Simulation summary

When MnRhTa$_2$ (P4/mmm, tetragonal) is calculated with DFT-r2SCAN, the average atomic basin volume of tantalum from Bader analysis is 15.7 Å^3, the average atomic basin volume of manganese from Bader analysis is 14.1 Å^3 and the average atomic basin volume of rhodium from Bader analysis is 17.6 Å^3. We ran DFT-r2SCAN on As$_4$Hf$_2$Ni$_2$Rh$_2$Ti (Pm, monoclinic) and found that its average atomic basin volume of hafnium from Bader analysis is 13.1 Å^3, its average atomic basin volume of titanium from Bader analysis is 10.4 Å^3, its average atomic basin volume of nickel from Bader analysis is 12.6 Å^3, its average atomic basin volume of rhodium from Bader analysis is 18.2 Å^3 and its average atomic basin volume of arsenic from Bader analysis is 19.7 Å^3. When Pd$_5$Te$_7$ (C2/m, monoclinic) is calculated with DFT-r2SCAN, the average atomic basin volume of palladium from Bader analysis is 19.4 Å^3 and the average atomic basin volume of tellurium from Bader analysis is 27.9 Å^3. We ran DFT-r2SCAN on RhSnY$_2$ (P4/mmm, tetragonal) and found that its average atomic basin volume of yttrium from Bader analysis is 16.2 Å^3, its average atomic basin volume of rhodium from Bader analysis is 27.1 Å^3 and its average atomic basin volume of tin from Bader analysis is 33.8 Å^3. When CaPdSi$_3$Sr (Fmmm, orthorhombic) is calculated with DFT-r2SCAN, the average atomic basin volume of strontium from Bader analysis is 18.5 Å^3, the average atomic basin volume of calcium from Bader analysis is 14.5 Å^3, the average atomic basin volume of palladium from Bader analysis is 27.0 Å^3 and the average atomic basin volume of silicon from Bader analysis is 24.1 Å^3. We ran r2SCAN+U+rVV10 on Li2MoBr6 (R-3) and found that its average atomic basin volume of lithium from Bader analysis is 3.7 Å^3, its average atomic basin volume of molybdenum from Bader analysis is 13.7 Å^3 and its average atomic basin volume of bromine from Bader analysis is 34.7 Å^3. We ran DFT-r2SCAN on Ba$_2$GaGePt$_6$ (R-3m, rhombohedral) and found that its average atomic basin volume of barium from Bader analysis is 25.9 Å^3, its average atomic basin volume of platinum from Bader analysis is 23.2 Å^3, its average atomic basin volume of gallium from Bader analysis is 13.7 Å^3 and its average atomic basin volume of germanium from Bader analysis is 13.6 Å^3. We ran DFT-r2SCAN on Au$_2$Pt$_5$Zr (Fmmm, orthorhombic) and found that its average atomic basin volume of zirconium from Bader analysis is 11.6 Å^3, its average atomic basin volume of platinum from Bader analysis is 17.2 Å^3 and its average atomic basin volume of gold from Bader analysis is 16.6 Å^3. We ran r2SCAN+U on Pu2TeF4 (R-3m) and found that its average atomic basin volume of plutonium from Bader analysis is 18.3 Å^3, its average atomic basin volume of tellurium from Bader analysis is 37.3 Å^3 and its average atomic basin volume of fluorine from Bader analysis is 11.6 Å^3. When BaInNi$_2$ (Pmma, orthorhombic) is calculated with DFT-r2SCAN, the average atomic basin volume of barium from Bader analysis is 27.3 Å^3, the average atomic basin volume of nickel from Bader analysis is 15.4 Å^3 and the average atomic basin volume of indium from Bader analysis is 30.0 Å^3. We ran DFT-r2SCAN on AsHfNi (Pnma, orthorhombic) and found that its average atomic basin volume of hafnium from Bader analysis is 13.8 Å^3, its average atomic basin volume of nickel from Bader analysis is 12.7 Å^3 and its average atomic basin volume of arsenic from Bader analysis is 18.4 Å^3. When InRu$_4$Zr$_3$ (R-3m, rhombohedral) is calculated with DFT-r2SCAN, the average atomic basin volume of zirconium from Bader analysis is 12.8 Å^3, the average atomic basin volume of ruthenium from Bader analysis is 20.4 Å^3 and the average atomic basin volume of indium from Bader analysis is 16.2 Å^3. We ran DFT-r2SCAN on BiLa$_3$O$_{14}$Sn$_4$ (R-3m, rhombohedral) and found that its average atomic basin volume of lanthanum from Bader analysis is 18.0 Å^3, its average atomic basin volume of bismuth from Bader analysis is 17.8 Å^3, its average atomic basin volume of tin from Bader analysis is 10.2 Å^3 and its average atomic basin volume of oxygen from Bader analysis is 13.8 Å^3. We ran DFT-r2SCAN on SrIn4Ga (Cmcm) and found that its average atomic basin volume of strontium from Bader analysis is 21.1 Å^3, its average atomic basin volume of indium from Bader analysis is 29.0 Å^3 and its average atomic basin volume of gallium from Bader analysis is 23.2 Å^3. When FeGeMnNb (F-43m, cubic) is calculated with DFT-r2SCAN, the average atomic basin volume of niobium from Bader analysis is 14.2 Å^3, the average atomic basin volume of manganese from Bader analysis is 12.0 Å^3, the average atomic basin volume of iron from Bader analysis is 12.3 Å^3 and the average atomic basin volume of germanium from Bader analysis is 16.1 Å^3. When AlAu$_4$Ba$_2$In$_2$ (I4/mmm, tetragonal) is calculated with DFT-r2SCAN, the average atomic basin volume of barium from Bader analysis is 25.7 Å^3, the average atomic basin volume of gold from Bader analysis is 30.7 Å^3, the average atomic basin volume of indium from Bader analysis is 25.1 Å^3 and the average atomic basin volume of aluminum from Bader analysis is 9.6 Å^3. When AgAu$_3$Hf$_2$ (P4mm, tetragonal) is calculated with DFT-r2SCAN, the average atomic basin volume of hafnium from Bader analysis is 13.6 Å^3, the average atomic basin volume of silver from Bader analysis is 18.5 Å^3 and the average atomic basin volume of gold from Bader analysis is 21.5 Å^3. We ran DFT-r2SCAN on B$_2$BaPd$_8$Y (P6/mmm, hexagonal) and found that its average atomic basin volume of barium from Bader analysis is 23.5 Å^3, its average atomic basin volume of yttrium from Bader analysis is 15.3 Å^3, its average atomic basin volume of palladium from Bader analysis is 18.3 Å^3 and its average atomic basin volume of boron from Bader analysis is 7.2 Å^3. We ran DFT-r2SCAN on F$_6$RbTe (R-3m, rhombohedral) and found that its average atomic basin volume of rubidium from Bader analysis is 25.8 Å^3, its average atomic basin volume of tellurium from Bader analysis is 10.4 Å^3 and its average atomic basin volume of fluorine from Bader analysis is 17.1 Å^3. When Ni$_3$PdV$_2$ (Pmm2, orthorhombic) is calculated with DFT-r2SCAN, the average atomic basin volume of vanadium from Bader analysis is 9.7 Å^3, the average atomic basin volume of nickel from Bader analysis is 12.1 Å^3 and the average atomic basin volume of palladium from Bader analysis is 15.9 Å^3. We ran DFT-r2SCAN on Au$_5$Ba$_2$Ga$_3$ (Ibam, orthorhombic) and found that its average atomic basin volume of barium from Bader analysis is 25.4 Å^3, its average atomic basin volume of gold from Bader analysis is 26.4 Å^3 and its average atomic basin volume of gallium from Bader analysis is 16.6 Å^3. When Bi$_4$O$_{12}$Ti$_3$ (C2/m, monoclinic) is calculated with DFT-r2SCAN, the average atomic basin volume of bismuth from Bader analysis is 18.2 Å^3, the average atomic basin volume of titanium from Bader analysis is 6.9 Å^3 and the average atomic basin volume of oxygen from Bader analysis is 12.7 Å^3. When Sr2RhAg2 (C2/m) is calculated with DFT-r2SCAN, the average atomic basin volume of strontium from Bader analysis is 21.2 Å^3, the average atomic basin volume of rhodium from Bader analysis is 27.6 Å^3 and the average atomic basin volume of silver from Bader analysis is 30.8 Å^3. When B$_6$Gd$_2$Re$_3$ (C2/c, monoclinic) is calculated with DFT-r2SCAN, the average atomic basin volume of gadolinium from Bader analysis is 15.3 Å^3, the average atomic basin volume of rhenium from Bader analysis is 16.0 Å^3 and the average atomic basin volume of boron from Bader analysis is 9.0 Å^3. We ran DFT-r2SCAN on ScV4Al8 (I4/mmm) and found that its average atomic basin volume of scandium from Bader analysis is 12.6 Å^3, its average atomic basin volume of vanadium from Bader analysis is 14.6 Å^3 and its average atomic basin volume of aluminum from Bader analysis is 17.9 Å^3. When C$_{18}$H$_{11}$F$_5$ (P-1, triclinic) is calculated with r2SCAN+rVV10, the average atomic basin volume of carbon from Bader analysis is 10.1 Å^3, the average atomic basin volume of hydrogen from Bader analysis is 6.8 Å^3 and the average atomic basin volume of fluorine from Bader analysis is 14.6 Å^3. We ran DFT-r2SCAN on AuCu$_6$Si (P-6m2, hexagonal) and found that its average atomic basin volume of copper from Bader analysis is 11.2 Å^3, its average atomic basin volume of gold from Bader analysis is 17.5 Å^3 and its average atomic basin volume of silicon from Bader analysis is 14.4 Å^3. We ran DFT-r2SCAN on Cu$_2$Pt$_4$Rh$_3$ (C2/m, monoclinic) and found that its average atomic basin volume of rhodium from Bader analysis is 13.9 Å^3, its average atomic basin volume of platinum from Bader analysis is 16.1 Å^3 and its average atomic basin volume of copper from Bader analysis is 10.1 Å^3. We ran DFT-r2SCAN on Yb2O2(CO3) (Cmcm) and found that its average atomic basin volume of ytterbium from Bader analysis is 12.2 Å^3, its average atomic basin volume of carbon from Bader analysis is 3.2 Å^3 and its average atomic basin volume of oxygen from Bader analysis is 13.1 Å^3. When Br$_2$Cs$_5$H$_3$ (C2/m, monoclinic) is calculated with r2SCAN+rVV10, the average atomic basin volume of cesium from Bader analysis is 41.5 Å^3, the average atomic basin volume of hydrogen from Bader analysis is 21.0 Å^3 and the average atomic basin volume of bromine from Bader analysis is 47.1 Å^3. When Co$_2$FeHf$_2$ (Immm, orthorhombic) is calculated with DFT-r2SCAN, the average atomic basin volume of hafnium from Bader analysis is 14.4 Å^3, the average atomic basin volume of iron from Bader analysis is 14.3 Å^3 and the average atomic basin volume of cobalt from Bader analysis is 16.3 Å^3. When A-site-ordered perovskite Cu$_3$Fe$_4$O$_{12}$Tb is calculated with r2SCAN+U, the average atomic basin volume of terbium from Bader analysis is 13.0 Å^3, the average atomic basin volume of copper from Bader analysis is 9.1 Å^3, the average atomic basin volume of iron from Bader analysis is 7.2 Å^3 and the average atomic basin volume of oxygen from Bader analysis is 10.9 Å^3.